PtAu7 in Fm-3m by r²SCAN, with independent particles => k (film, λ = 193 nm) 1.30, film refractive index at 193 nm 1.76, thickness for OD 3 at 193 nm 82 nm
Gd2Sn2O7 in Fd-3m by r²SCAN with the gap of HSE06, with independent particles => k (film, λ = 193 nm) 0.41, film refractive index at 193 nm 2.56
MoOs2 in #12 by r²SCAN, with independent particles => k (film, λ = 193 nm) 3.10, film refractive index at 193 nm 1.12, thickness for OD 3 at 193 nm 35 nm